{"formula": "Ti2Nb11B11O48", "sg": "C2, monoclinic", "xc": "r²SCANh", "unit cell volume [Å³]": 1292, "number of formula units Z": 2, "volume per atom [Å³]": 8.970}
{"formula": "MgHgW2O8", "sg": "P2, monoclinic", "xc": "SevenNet-0 (machine-learned potential)", "cell volume V [Å³]": 152.5, "number of atoms in the cell": 12}
{"formula": "Ga2Al3As4Sb", "sg": "Imm2", "xc": "DFT (r2SCAN)", "unit cell volume (20 atoms) [Å³]": 480.6}
{"formula": "Sn3GeO8", "sg": "P-4m2", "xc": "SevenNet-l3i5 (machine-learned potential)", "volume of the unit cell (12 atoms) [Å³]": 161.0}
{"formula": "AlGaTe5", "sg": "I-4", "xc": "MACE-MPA-0 (machine-learned potential)", "cell volume [Å³]": 460.9, "number of formula units Z": 2, "volume per atom [Å³]": 32.92}
{"formula": "Os4Be2Si3", "sg": "Amm2, orthorhombic", "xc": "DFT (r2SCAN)", "unit cell volume [Å³]": 424.1, "number of atoms in the cell": 36}
{"formula": "Nb2Au3", "sg": "Fmmm, orthorhombic", "xc": "DFT (r2SCAN)", "conventional cell volume (Z = 4) [Å³]": 348.8}
{"formula": "Pb4ZnS3Se2", "sg": "R3m, rhombohedral", "xc": "HSE03+SOC", "volume of the unit cell (hexagonal axes, Z = 3) [Å³]": 796.0}
{"formula": "chalcopyrite ZnSiSb2", "xc": "PET-MAD-S 1.6 (machine-learned potential)", "cell volume V (Z = 4) [Å³]": 439.4}
{"formula": "rock-salt TaN", "xc": "r²SCAN0", "unit cell volume (Z = 4) [Å³]": 83.60, "volume per atom [Å³]": 10.45}
{"formula": "NaGaH2", "sg": "Cmcm", "xc": "PET-OMAD-S (machine-learned potential)", "cell volume V [Å³]": 228.0, "number of atoms in the cell": 16}
{"formula": "In3P2As", "sg": "P63mc, hexagonal", "xc": "DFT (LDA)", "unit-cell volume (Z = 2) [Å³]": 307.9}
{"formula": "rock-salt BaTe", "sg": "Fm-3m", "xc": "r²SCAN+rVV10", "volume of the conventional unit cell [Å³]": 345.4, "number of formula units Z": 4}
{"formula": "Cd3ZnO4", "sg": "P-43m, cubic", "xc": "HISS", "unit cell volume [Å³]": 118.4, "number of formula units Z": 1}
{"formula": "thiospinel CuV2S4", "xc": "BLYP", "volume of the unit cell (Z = 8) [Å³]": 1015, "volume per atom [Å³]": 18.12}
{"formula": "SrMgRh2Ge2", "sg": "P-3m1, trigonal", "xc": "DFT-PBEsol", "unit cell volume [Å³]": 114.0, "number of formula units Z": 1}
{"formula": "Sc4ZrN4", "sg": "R-3m, rhombohedral", "xc": "DFT (r2SCAN)", "cell volume V (hexagonal axes) [Å³]": 352.9, "number of atoms in the cell": 27, "volume per atom [Å³]": 13.07}
{"formula": "NiAl5", "sg": "C2/m, monoclinic", "xc": "HSE12s", "volume of the conventional unit cell [Å³]": 176.3, "number of atoms in the cell": 12, "volume per atom [Å³]": 14.69}
{"formula": "Na7TlCl8", "sg": "P4/mmm, tetragonal", "xc": "r²SCAN+rVV10", "cell volume [Å³]": 374.7, "number of formula units Z": 1}
{"formula": "Pb2MnSbO8", "sg": "C2/m, monoclinic", "xc": "DFT (r2SCAN)", "volume of the unit cell (Z = 2) [Å³]": 300.0}
{"formula": "Sc3TaN4", "sg": "Cmmm", "xc": "DFT (r2SCAN)", "unit-cell volume [Å³]": 176.3, "number of formula units Z": 2}
{"formula": "Y5Cu4Ga", "sg": "P4/mmm, tetragonal", "xc": "DFT (r2SCAN)", "unit cell volume [Å³]": 211.7, "number of formula units Z": 1, "volume per atom [Å³]": 21.17}
{"formula": "RhAgCuAl5", "sg": "P3m1, trigonal", "xc": "OFR2", "conventional cell volume (Z = 1) [Å³]": 122.5}
{"formula": "C3H4N4Na2O7", "sg": "C2/c", "xc": "r²SCAN+rVV10", "unit cell volume [Å³]": 1637, "number of atoms in the cell": 160}
{"formula": "bcc Ru", "xc": "DFT-PBEsol", "unit cell volume [Å³]": 27.48, "number of atoms in the cell": 2}
{"formula": "Cr3SnO", "sg": "P-4m2, tetragonal", "xc": "DFT-PBE", "volume of the unit cell (5 atoms) [Å³]": 67.52}
{"formula": "PdHf2O6", "sg": "Pnma, orthorhombic", "xc": "DFT (r2SCAN)", "cell volume (Z = 4) [Å³]": 402.5}
{"formula": "TaNiB2", "sg": "Pnma, orthorhombic", "xc": "DFT (r2SCAN)", "conventional cell volume (Z = 4) [Å³]": 151.5}
{"formula": "Sc4CNO2", "sg": "I4/mmm, tetragonal", "xc": "DFT-PBEsol", "unit cell volume (Z = 2) [Å³]": 179.3, "volume per atom [Å³]": 11.21}
{"formula": "CdAlInTe4", "sg": "I-4, tetragonal", "xc": "SevenNet-l3i5 (machine-learned potential)", "unit cell volume [Å³]": 495.3, "number of atoms in the cell": 14}
{"formula": "trigonal V6C5", "xc": "DFT (r2SCAN)", "unit cell volume (Z = 3) [Å³]": 320.1}
{"formula": "Ca2Ag2Al", "sg": "Immm", "xc": "DFT (r2SCAN)", "unit cell volume [Å³]": 239.5, "number of atoms in the cell": 10}